DFT results

monoclinic LaVO₄
functional: r2SCAN
highest polar longitudinal frequency: 943 cm-1

tetragonal NpCl₄ (I4₁/amd)
functional: r2SCAN+rVV10 and HSE06
highest polar longitudinal frequency: 301 cm-1

tetragonal Ba₃Fe₂O₆ (I4/mmm)
functional: r2SCAN+U and HSE06
highest polar longitudinal frequency: 638 cm-1

orthorhombic Co₃V₂O₈ (Cmc2₁)
functional: r2SCAN+U and HSE06
highest polar longitudinal frequency: 924 cm-1

trigonal K₃TmV₂O₈ (P3̄m1)
functional: r2SCAN
highest polar longitudinal frequency: 1011 cm-1

rhombohedral RbErS₂ (R3̄m)
functional: r2SCAN and r2SCAN+rVV10
highest polar longitudinal frequency: 300 cm-1

MgB4 (Pnma)
functional: r2SCAN
highest polar longitudinal frequency: 1135 cm-1

rhombohedral Cu₃NbSe₃S (R3m)
functional: r2SCAN
highest polar longitudinal frequency: 423 cm-1

tetragonal Na₂U₂SiO₈F₂ (I4₁/amd)
functional: r2SCAN
highest polar longitudinal frequency: 1033 cm-1

monoclinic La₂MgPdO₆ (P2₁/c)
functional: r2SCAN
highest polar longitudinal frequency: 671 cm-1

CsDyCdTe3 (Cmcm)
functional: r2SCAN and r2SCAN+rVV10
highest polar longitudinal frequency: 174 cm-1

orthorhombic ZnScInS₄ (Imma)
functional: r2SCAN
highest polar longitudinal frequency: 386 cm-1